Calculated properties

r2SCAN+rVV10 run on Sb2TeSe2 (0001) covered by CaCl2 (100) finished: ideal work of separation = 0.13 J/m2, minimum interfacial distance = 3.55 Å
r2SCAN+rVV10 run on Rb2TeCl6 (110) covered by PbSe (110) finished: ideal work of separation = 0.459 J/m2, minimum interfacial distance = 2.51 Å, interface dipole Δ = -0.587 eV
r2SCAN+rVV10 run on CuAu (101)–Mo5Si3 (101) interface finished: ideal work of separation = 3.08 J/m2, W_adh (upper limit 2 × metal surface energy) = 2.81 J/m2, contact angle = 0 deg, interlayer distance at the interface = 1.85 Å
r2SCAN+rVV10 run on Ir (110) covered by bcc W (110) finished: ideal work of separation = 6.14 J/m2, minimum interfacial distance = 2.53 Å, V_CPD = -0.05 eV
r2SCAN+rVV10 run on Ni(001) on TiO2-ended SrTiO3(001) (cubic perovskite structure) (remark: this method failed a lab check: a work of adhesion's change between two substrates) finished: ideal work of separation = 1.89 J/m2, W_adh (upper limit 2 × metal surface energy) = 1.89 J/m2, contact angle = 111 deg
r2SCAN+rVV10 run on Sr3V2O8 (0001) covered by TaN (11-20) (P-6m2) (remark: this method failed a lab check: work of separation) finished: ideal work of separation = 2.36 J/m2
r2SCAN+rVV10 run on F-43m CdTe(100) on C2/m CuNbO3(110) finished: ideal work of separation = 0.599 J/m2, minimum interfacial distance = 2.28 Å, interface dipole Δ = -0.600 eV
r2SCAN+rVV10 run on TlInS2 (0001) covered by TiAl (001) (remark: this method failed a lab check: work of separation) finished: ideal work of separation = 0.893 J/m2